First-principles data

Formula	Method	Cell volume V (hexagonal axes) [Å³]	Number of atoms in the cell
O3-NaScO₂	LDA	134.0	12